Simulation summary

Q: What does AM05 give for inverse spinel ferrous orthotitanate (Imma, orthorhombic) (remark: in the model cell's axes, which needn't be the real crystal's)?
A: The elastic tensor component C11 is 215 GPa, the elastic tensor component C12 is 129 GPa, the elastic tensor component C13 is 138 GPa, the elastic tensor component C33 is 225 GPa, the elastic tensor component C44 is 46.8 GPa and the elastic tensor component C66 is 34.0 GPa.

Task: estimate the DFT (r2SCAN) result for potassium hexafluorobismuthate(V) (P312, trigonal) (remark: doubtful: it relaxed to a cell whose proportions differ from the given one's by over 8%).
Answer: elastic tensor component C11 10.88 GPa, elastic tensor component C12 6.81 GPa, elastic tensor component C13 13.30 GPa, elastic tensor component C33 30.33 GPa and elastic tensor component C44 14.16 GPa

Task: estimate the vdW-DF2 result for C15 HfV2 (Fd-3m) (remark: from a calculation that gave no moduli).
Answer: elastic tensor component C11 133 GPa, elastic tensor component C12 137 GPa, elastic tensor component C13 137 GPa, elastic tensor component C33 133 GPa, elastic tensor component C44 0.1 GPa and elastic tensor component C66 0.1 GPa
Experimentally, HfV2 (Fd-3m) has a C11 of 128 GPa (Laves C15, 200 K), a C12 of 102 GPa (Laves C15, 200 K) and a C44 of 17 GPa (Laves C15, 200 K).

Q: What does PET-OMat-S (machine-learned potential) give for VSiO₂ (R-3m, rhombohedral) (remark: doubtful: it relaxed to a cell whose proportions differ from the given one's by over 8%)?
A: The elastic tensor component C11 is 109.3 GPa, the elastic tensor component C12 is 100.6 GPa, the elastic tensor component C13 is 126.0 GPa, the elastic tensor component C33 is 414.6 GPa, the elastic tensor component C44 is 113.7 GPa and the highest Gamma-point phonon wavenumber of the calculated cell is 543.8 cm^-1.

Q: What does SevenNet-0 (machine-learned potential) give for Ag₃CeAs₂ (P-3m1, trigonal)?
A: The elastic tensor component C11 is 108.7 GPa, the elastic tensor component C12 is 73.56 GPa, the elastic tensor component C13 is 56.07 GPa, the elastic tensor component C33 is 85.41 GPa and the elastic tensor component C44 is 17.53 GPa.

Q: What does DFT (PBEsol) give for Ni3Ge (Fm-3m) (remark: doubtful: the cell is unstable against strain in DFT)?
A: The elastic tensor component C11 is 195.8 GPa, the elastic tensor component C12 is 224.2 GPa and the elastic tensor component C44 is 121.1 GPa.

Task: estimate the DFT (LDA) result for CaGeAs₂ (I-42d, tetragonal) (under 0.5 GPa pressure).
Answer: elastic tensor component C11 120.3 GPa, elastic tensor component C12 53.75 GPa, elastic tensor component C13 36.27 GPa, elastic tensor component C33 38.37 GPa and elastic tensor component C44 6.33 GPa

Task: estimate the DFT (PBEsol) result for Co2PtPd (P4/nmm).
Answer: elastic tensor component C11 432.8 GPa, elastic tensor component C12 100.1 GPa, elastic tensor component C13 182.2 GPa, elastic tensor component C33 320.8 GPa, elastic tensor component C44 138.3 GPa and ν (Hill average) 0.294

Task: estimate the SevenNet-l3i5 (machine-learned potential) result for W₅V₄ (I4/mmm, tetragonal).
Answer: elastic tensor component C11 317.2 GPa, elastic tensor component C12 241.2 GPa, elastic tensor component C13 231.8 GPa, elastic tensor component C33 320.1 GPa and elastic tensor component C44 44.31 GPa

Q: What does SevenNet-l3i5 (machine-learned potential) give for PtCo₃Ir₄Sr₈ (R3m, rhombohedral)?
A: The elastic tensor component C11 is 86.91 GPa, the elastic tensor component C12 is 57.57 GPa, the elastic tensor component C13 is 0.89 GPa, the elastic tensor component C33 is 2.83 GPa, the elastic tensor component C44 is 0.19 GPa and the highest Gamma-point phonon wavenumber of the calculated cell is 246.0 cm^-1.